a-Ta24Ga6.4O69.6 by r2SCAN+rVV10 (remark: a learned potential made the glass) -> electronic dielectric constant 4.05, static dielectric constant 18.2
a-Ga16.9In13.6Zn11.9O57.6 by r2SCAN+rVV10 (remark: a learned potential made the glass) -> electronic dielectric constant 4.04, static dielectric constant 14.0
a-Nb16.3La11.4Hf4.9O67.5 by r2SCAN+rVV10 (remark: a learned potential made the glass) -> electronic dielectric constant 4.41, static dielectric constant 23.9
a-Ta22.7Si6.8O70.5 by r2SCAN+rVV10 (remark: a learned potential made the glass) -> electronic dielectric constant 3.81, static dielectric constant 15.5
amorphous Si50Li23Al15Sr12 oxide by r2SCAN+rVV10 (remark: a learned potential made the glass) -> electronic dielectric constant 2.46, static dielectric constant 6.86
a-Zr–La–O–N (23.4 at.% Zr, 15.6 at.% La, 42.7 at.% O and 18.3 at.% N) by r2SCAN+rVV10 (remark: a learned potential made the glass) -> electronic dielectric constant 5.31, static dielectric constant 27.3
a-Nb16.2Ti14.4O69.4 by r2SCAN+rVV10 (remark: a learned potential made the glass) -> electronic dielectric constant 4.98, static dielectric constant 27.3
amorphous B52N21H17Si10 at 1.729 g/cm³ by r2SCAN+rVV10 (remark: a learned potential made the glass) -> electronic dielectric constant 5.40, static dielectric constant 7.61